Computed values

According to r2SCAN meta-GGA, Pd14CuSn (Amm2) has a plasma frequency of 3.66 eV, a rms Fermi velocity of 2.62 ×10⁵ m/s, a resistivity times mean free path of 11.8 ×10⁻¹⁶ Ω m², a lowest plasma frequency of 2.82 eV, a highest plasma frequency of 4.22 eV and a resistivity times mean free path along best axis of 8.84 ×10⁻¹⁶ Ω m². At the r2SCAN meta-GGA level, Mg6AuGa (I4/mmm) shows a resistivity times mean free path along worst axis of 17.3 ×10⁻¹⁶ Ω m². At the r2SCAN meta-GGA level, CaLa2HfO6 (P21/c) shows a rms displacement along one axis at 0 K (Ca) of 0.043 Å, a rms displacement along one axis at 0 K (La) of 0.035 Å, a rms displacement along one axis at 0 K (Hf) of 0.028 Å and a rms displacement along one axis at 0 K (O) of 0.060 Å. According to r2SCAN+rVV10, Pnnm CaBr2(010) on Fm-3m MgO(100) has a work of separation of 0.180 J/m², a shortest distance across of 3.08 Å and an interface dipole of -0.0430 eV. According to r2SCAN meta-GGA, ordered In0.5Al0.5N (P3m1) has a lattice thermal conductivity in its best direction at 300 K by the Boltzmann equation in r2SCAN of 98.77 W/(m K). According to r2SCAN meta-GGA, ErRu2Ge2 (I4/mmm) has a mean on site force constant (Er) of 57 N/m, a mean on site force constant (Ru) of 241 N/m and a mean on site force constant (Ge) of 215 N/m. According to r2SCAN meta-GGA, HfNbGa (P4/nmm) has a formation energy of -0.45 eV per atom. At the r2SCAN meta-GGA level, the Be_B defect in h-BN (P63/mmc) shows a transition level above valence band (0/-1) of 0.45 eV. Experimentally, BN (cubic, F-43m) has a defect level above the valence band of 0.23 eV (single crystal, for Be, 298 to 873 K, acceptor, activation energy from resistance slope, resistance vs temperature). According to r2SCAN+U, InCr(BF4)F2 (P1) has a volume of 16.4 Å³ per atom. At the r2SCAN meta-GGA level, ZnHfF6 (R-3) shows an electronic permittivity of 2.19, a lowest optical vibration at Γ of 88 cm⁻¹ and a highest vibration at Γ, with the longitudinal shift of 652 cm⁻¹. At the vdW-DF level, Ta3RuCd2 (P4/mmm) shows a volume of 18.7 Å³ per atom. According to HSE12s, Fe3Al (Fm-3m) (-1% biaxial strain in the (001) plane) (remark: doubtful: the cells may be in different spin or electronic states, so their differences needn't come from the stated change) has a lowest optical phonon at the zone centre (negative if imaginary) of -437.6 cm⁻¹. At the r2SCAN meta-GGA level, Sr2In3Ge (Cm) shows a mean Bader charge (Sr) of 1.32 e, a mean Bader charge (In) of -0.51 e and a mean Bader charge (Ge) of -1.11 e. At the r2SCAN meta-GGA level, TcAlGe (I4mm) shows an energy above hull of 0.0 meV/atom, a cohesive energy of 5.04 eV/atom and a density of 7.75 g/cm³. According to r2SCAN+U, Li4Ag3Fe2Cr3O16 (Cm) has a formation energy of -1.55 eV per atom. At the r2SCAN meta-GGA level, LiCeAc2S5 (Cmc21) shows an energy above hull of 27 meV/atom, a cohesive energy of 5.36 eV/atom, a density of 5.66 g/cm³ and a formation energy with spin-orbit coupling of -2.312 eV/atom. According to BLYP, MnCo2Ge (Fm-3m) (+1.6% biaxial strain in the (001) plane) has a volume of 12.5 Å³ per atom. At the r2SCAN meta-GGA level, the Sr4Fe3RuO12 (001) surface (P4/mmm) (top layer Sr2O2, then FeRuO4) shows a work function of 2.73 eV. According to r2SCAN meta-GGA, BaIrSnGe (P4/nmm) has a colour CIELAB (L*) of 76, a colour CIELAB (a*) of 1, a colour CIELAB (b*) of 13 and a colour CIELAB (C*) of 13. According to r2SCAN meta-GGA, CuTa2O6 (C2/m) has an energy above hull of 86 meV/atom, a cohesive energy of 6.58 eV/atom, a density of 8.00 g/cm³ and a formation energy with spin-orbit coupling of -2.486 eV/atom. According to r2SCAN with spin–orbit coupling, Cs2HfBi2 (Ibam) has a valence spin splitting of 0.00 meV, a valence spin splitting coefficient α of 0.00 eV Å, a conduction spin splitting of 0.00 meV and a conduction spin splitting coefficient α of 0.00 eV Å. At the r2SCAN meta-GGA level, the RhSbO4 (101) surface (I41md) (top layer O, then RhO2) shows a work function of 6.81 eV. According to r2SCAN meta-GGA, V2IrB2 (Pnnm) has a permittivity at 633 nm (ε1) of -0.81 and a permittivity at 633 nm (ε2) of 23. According to r2SCAN meta-GGA, BaIn2O4 (Fd-3m) has a bulk over shear modulus of 4.94, a longitudinal sound speed of 4.92 km/s, a transverse sound speed of 1.96 km/s, a mean sound speed of 2.22 km/s, a Debye temperature of 262 K and a minimum lattice thermal conductivity of 0.77 W/(m K). According to r2SCAN meta-GGA, Ti2InS (R3m) has an absorption of a small sphere in water (400 to 700 nm) of 14 μm²/μm³ and an absorption of a small sphere in water (700 to 1350 nm) of 4.8 μm²/μm³. At the r2SCAN meta-GGA level, ordered BaIn0.5Ga1.5 (Fmmm) shows a states at the Fermi level of 0.53 per eV per atom. According to r2SCAN meta-GGA, Mn5Sb4 (I4/m) has an elastic constant (C11) of 51.7 GPa, an elastic constant (C12) of 35.6 GPa, an elastic constant (C13) of 26.4 GPa, an elastic constant (C33) of 100 GPa, an elastic constant (C44) of 24.2 GPa and an elastic constant (C66) of 27.1 GPa. According to r2SCAN meta-GGA, the SrSc2O4 (101) surface (Pnma) (top layer half a layer of O, then Sc, from the bulk band edges) has a surface ionization energy of 6.21 eV. According to SCAN, ordered Ga0.5Al0.5As (P3m1) (+1.5% biaxial strain in the (0001) plane) has a volume of 23.4 Å³ per atom. At the r2SCAN meta-GGA level, Ca5CrN5 (Pbcm) shows a distance to the next valence band of its spin of 0.00 eV. At the r2SCAN+U level, PbNiOsO6 (P312) shows a formation energy of -1.18 eV per atom. At the r2SCAN meta-GGA level, Ti4GaSiN2 (P-6m2) shows a density of 5.236 g/cm³, a mean distance to the nearest neighbour of 2.236 Å, a lattice constant a of 2.988 Å, a lattice constant c of 13.01 Å and a mean distance from the Ti site to its 3 nearest neighbours of 2.083 Å.